formula; symmetry; method; remark; electron band mass [m₀]
Sr5BaO6; C2/m; GGA-PBEsol; doubtful; 0.50